compound, space group, functional, average plasma frequency [eV]
Sc3HfN4, Pm-3m, "r2SCAN, from the Fermi surface", 5.06
Hf4SiN2, Cmcm, "r2SCAN, from the Fermi surface", 2.86